{"compound": "Sc4MgRhGa2", "space_group": "R-3m", "method": "r²SCAN", "principal EFG component Vzz at the Mg site [×10²¹ V/m²]": -0.69, "EFG asymmetry parameter η at the Mg site": 0.00, "Mg quadrupolar coupling constant CQ (absolute value) [MHz]": 3.31, "highest nuclear quadrupole resonance frequency of magnesium [MHz]": 0.994, "principal EFG component Vzz at the Rh site [×10²¹ V/m²]": 7.78, "EFG asymmetry parameter η at the Rh site": 0.00}
{"compound": "FeNi9Si2", "space_group": "P4/mmm, No. 123", "method": "r²SCAN", "principal EFG component Vzz at the Fe site [×10²¹ V/m²]": 1.54, "EFG asymmetry parameter η at the Fe site": 0.00, "principal EFG component Vzz at the Si site [×10²¹ V/m²]": 0.04}
{"compound": "AcF8H2Hg", "space_group": "P-1, No. 2", "method": "r²SCAN", "principal EFG component Vzz at the Ac site [×10²¹ V/m²]": 33.8, "EFG asymmetry parameter η at the Ac site": 0.91, "principal EFG component Vzz at the H site [×10²¹ V/m²]": 2.31, "EFG asymmetry parameter η at the H site": 0.06, "H quadrupolar coupling constant CQ (absolute value) [MHz]": 0.159, "highest nuclear quadrupole resonance frequency of hydrogen [MHz]": 0.122}
{"compound": "Ag3Ba", "space_group": "Pnma, No. 62", "method": "r²SCAN", "principal EFG component Vzz at the Ba site [×10²¹ V/m²]": 5.91, "EFG asymmetry parameter η at the Ba site": 0.65, "Ba quadrupolar coupling constant CQ (absolute value) [MHz]": 33.7, "highest nuclear quadrupole resonance frequency of barium [MHz]": 18.0}
{"compound": "AsBi2Ca6P", "space_group": "P21/c, No. 14", "method": "r2SCAN+rVV10", "principal EFG component Vzz at the Bi site [×10²¹ V/m²]": -11.2, "EFG asymmetry parameter η at the Bi site": 0.19, "Bi quadrupolar coupling constant CQ (absolute value) [MHz]": 115, "highest nuclear quadrupole resonance frequency of bismuth [MHz]": 19.0, "principal EFG component Vzz at the As site [×10²¹ V/m²]": -3.39, "EFG asymmetry parameter η at the As site": 0.94}
{"compound": "Fr2YInCl6", "space_group": "Fm-3m", "method": "r2SCAN+rVV10", "principal EFG component Vzz at the Fr site [×10²¹ V/m²]": 0.00, "principal EFG component Vzz at the Y site [×10²¹ V/m²]": 0.00, "principal EFG component Vzz at the In site [×10²¹ V/m²]": 0.00, "principal EFG component Vzz at the Cl site [×10²¹ V/m²]": 3.68, "EFG asymmetry parameter η at the Cl site": 0.00, "Cl quadrupolar coupling constant CQ (absolute value) [MHz]": 7.28}
{"compound": "AuCl2Tl", "space_group": "R-3m, No. 166", "method": "r2SCAN+rVV10", "principal EFG component Vzz at the Tl site [×10²¹ V/m²]": -7.34, "EFG asymmetry parameter η at the Tl site": 0.00, "principal EFG component Vzz at the Cl site [×10²¹ V/m²]": 17.2, "EFG asymmetry parameter η at the Cl site": 0.00, "Cl quadrupolar coupling constant CQ (absolute value) [MHz]": 33.9, "highest nuclear quadrupole resonance frequency of chlorine [MHz]": 17.0}
{"compound": "Cl6Li2Ti", "space_group": "R-3, No. 148", "method": "r2SCAN+rVV10", "principal EFG component Vzz at the Li site [×10²¹ V/m²]": -0.007, "EFG asymmetry parameter η at the Li site": 0.00, "Li quadrupolar coupling constant CQ (absolute value) [MHz]": 0.0065, "highest nuclear quadrupole resonance frequency of lithium [MHz]": 0.0032, "principal EFG component Vzz at the Ti site [×10²¹ V/m²]": 0.055, "EFG asymmetry parameter η at the Ti site": 0.00}
{"compound": "CoGeHf4", "space_group": "I422, No. 97", "method": "r²SCAN", "principal EFG component Vzz at the Hf site [×10²¹ V/m²]": 13.6, "EFG asymmetry parameter η at the Hf site": 0.15, "Hf quadrupolar coupling constant CQ (absolute value) [MHz]": 1105, "highest nuclear quadrupole resonance frequency of hafnium [MHz]": 236, "principal EFG component Vzz at the Co site [×10²¹ V/m²]": -0.14, "EFG asymmetry parameter η at the Co site": 0.02}
{"compound": "Ca2Ru2As2N", "space_group": "C2/m", "method": "r²SCAN", "principal EFG component Vzz at the N site [×10²¹ V/m²]": -1.83, "EFG asymmetry parameter η at the N site": 0.32, "N quadrupolar coupling constant CQ (absolute value) [MHz]": 0.905, "highest nuclear quadrupole resonance frequency of nitrogen [MHz]": 0.752}
{"compound": "Hf2FeCo2", "space_group": "Immm", "method": "r²SCAN", "principal EFG component Vzz at the Hf site [×10²¹ V/m²]": -8.91, "EFG asymmetry parameter η at the Hf site": 0.16, "Hf quadrupolar coupling constant CQ (absolute value) [MHz]": 726, "highest nuclear quadrupole resonance frequency of hafnium [MHz]": 155, "principal EFG component Vzz at the Fe site [×10²¹ V/m²]": 6.77, "EFG asymmetry parameter η at the Fe site": 0.73}
{"compound": "CrGa5Rh6", "space_group": "Cmmm, No. 65", "method": "r²SCAN", "principal EFG component Vzz at the Cr site [×10²¹ V/m²]": 1.26, "EFG asymmetry parameter η at the Cr site": 0.41, "Cr quadrupolar coupling constant CQ (absolute value) [MHz]": 4.55, "highest nuclear quadrupole resonance frequency of chromium [MHz]": 2.34}
{"compound": "BaIn4Ir", "space_group": "Pmma, No. 51", "method": "r²SCAN", "principal EFG component Vzz at the Ba site [×10²¹ V/m²]": -7.33, "EFG asymmetry parameter η at the Ba site": 0.64, "Ba quadrupolar coupling constant CQ (absolute value) [MHz]": 41.8, "highest nuclear quadrupole resonance frequency of barium [MHz]": 22.3}
{"compound": "Y2PdSi3", "space_group": "P6/mmm", "method": "r²SCAN", "principal EFG component Vzz at the Pd site [×10²¹ V/m²]": 5.42, "EFG asymmetry parameter η at the Pd site": 0.00, "Pd quadrupolar coupling constant CQ (absolute value) [MHz]": 86.4, "highest nuclear quadrupole resonance frequency of palladium [MHz]": 25.9, "principal EFG component Vzz at the Si site [×10²¹ V/m²]": 1.51, "EFG asymmetry parameter η at the Si site": 0.79}
{"compound": "santite (KB5O6(OH)4·2H2O)", "method": "r2SCAN+rVV10", "principal EFG component Vzz at the K site [×10²¹ V/m²]": 1.89, "EFG asymmetry parameter η at the K site": 0.73, "K quadrupolar coupling constant CQ (absolute value) [MHz]": 2.76, "highest nuclear quadrupole resonance frequency of potassium [MHz]": 1.50}
{"compound": "Pt3RuY4", "space_group": "P4/mmm, No. 123", "method": "r²SCAN", "principal EFG component Vzz at the Ru site [×10²¹ V/m²]": 4.05, "EFG asymmetry parameter η at the Ru site": 0.00, "Ru quadrupolar coupling constant CQ (absolute value) [MHz]": 45.1, "highest nuclear quadrupole resonance frequency of ruthenium [MHz]": 13.5}
{"compound": "potassium hexafluorophosphate (KPF6)", "space_group": "R-3, No. 148", "method": "r²SCAN", "principal EFG component Vzz at the F site [×10²¹ V/m²]": 19.2, "EFG asymmetry parameter η at the F site": 0.08}
{"compound": "B4Fe2Ir3Y2", "space_group": "Fmmm, No. 69", "method": "r²SCAN", "principal EFG component Vzz at the Y site [×10²¹ V/m²]": 7.30, "EFG asymmetry parameter η at the Y site": 0.77, "principal EFG component Vzz at the Fe site [×10²¹ V/m²]": -8.05, "EFG asymmetry parameter η at the Fe site": 0.29, "principal EFG component Vzz at the B site [×10²¹ V/m²]": 1.05, "EFG asymmetry parameter η at the B site": 0.75}
{"compound": "Ba2F12V3", "space_group": "P-1, No. 2", "method": "r2SCAN+U", "principal EFG component Vzz at the Ba site [×10²¹ V/m²]": -4.90, "EFG asymmetry parameter η at the Ba site": 0.04, "Ba quadrupolar coupling constant CQ (absolute value) [MHz]": 28.0, "highest nuclear quadrupole resonance frequency of barium [MHz]": 14.0}
{"compound": "FeIrPd", "space_group": "P4/nmm", "method": "r²SCAN", "principal EFG component Vzz at the Fe site [×10²¹ V/m²]": 1.95, "EFG asymmetry parameter η at the Fe site": 0.57, "principal EFG component Vzz at the Pd site [×10²¹ V/m²]": 2.53, "EFG asymmetry parameter η at the Pd site": 0.18, "Pd quadrupolar coupling constant CQ (absolute value) [MHz]": 40.4, "highest nuclear quadrupole resonance frequency of palladium [MHz]": 12.0}
{"compound": "BaPdV2O8", "space_group": "P-3", "method": "r²SCAN", "principal EFG component Vzz at the Ba site [×10²¹ V/m²]": -4.01, "EFG asymmetry parameter η at the Ba site": 0.00, "Ba quadrupolar coupling constant CQ (absolute value) [MHz]": 22.9, "highest nuclear quadrupole resonance frequency of barium [MHz]": 11.4, "principal EFG component Vzz at the V site [×10²¹ V/m²]": 1.44, "EFG asymmetry parameter η at the V site": 0.00}
{"compound": "BiCa5Ge2", "space_group": "I4/mcm, No. 140", "method": "r²SCAN", "principal EFG component Vzz at the Ge site [×10²¹ V/m²]": 14.4, "EFG asymmetry parameter η at the Ge site": 0.13, "Ge quadrupolar coupling constant CQ (absolute value) [MHz]": 68.4, "highest nuclear quadrupole resonance frequency of germanium [MHz]": 11.4, "principal EFG component Vzz at the Bi site [×10²¹ V/m²]": 8.32, "EFG asymmetry parameter η at the Bi site": 0.00}
{"compound": "AuCaIn4", "space_group": "Pmma, No. 51", "method": "r²SCAN", "principal EFG component Vzz at the Ca site [×10²¹ V/m²]": 1.23, "EFG asymmetry parameter η at the Ca site": 0.92, "Ca quadrupolar coupling constant CQ (absolute value) [MHz]": 1.21, "highest nuclear quadrupole resonance frequency of calcium [MHz]": 0.237}
{"compound": "CaIrNSi", "space_group": "P4/nmm, No. 129", "method": "r²SCAN", "principal EFG component Vzz at the Ca site [×10²¹ V/m²]": -2.53, "EFG asymmetry parameter η at the Ca site": 0.00, "Ca quadrupolar coupling constant CQ (absolute value) [MHz]": 2.50, "highest nuclear quadrupole resonance frequency of calcium [MHz]": 0.535, "principal EFG component Vzz at the Si site [×10²¹ V/m²]": -4.88, "EFG asymmetry parameter η at the Si site": 0.00}